With DFT (PBEsol), we obtain for rubidium potassium sulfide (RbKS) (P4/nmm) (remark: without LO-TO splitting) an ω_max(Γ) of 199 cm-1.
With r2SCAN+rVV10 with HSE06 band edges, we obtain for Te on Sb's site in Ca2AuSb (Fm-3m) (in the growth that favours it most) a defect formation energy E^f for a mid-gap Fermi level of 1.09 eV.
Calculations on As_Si in BeZnSi2P4 (I-4) (Wyckoff position 2d (0, 0.5, 0.75)) with r2SCAN with HSE06 band edges yield a trap level Et − Ev (+/0) of 1.57 eV and a trap depth Ec − Et (+/0) of 0.40 eV.
With DFT (r2SCAN), we obtain for MgCd3O4 (Pmmm) an n-type DOS effective mass of 0.19 m_e, an effective density of states for electrons at T = 300 K of 2.1e+18 cm⁻³, a splitting between the lowest and second-lowest conduction bands of 3.93 eV, a mh* of 0.88 m_e, a m*_DOS,h of 2.0 m_e and an effective valence band density of states (300 K) of 7.3e+19 cm⁻³.